DFT results

DFT-PBEsol run on Rh3Pd2 [R-3m] finished: unit cell volume (hexagonal axes, 15 atoms) = 208.4 Å³
DFT-HSE06 run on UMnO₄ [Cmmm] finished: unit cell volume = 157.0 Å³, number of formula units Z = 2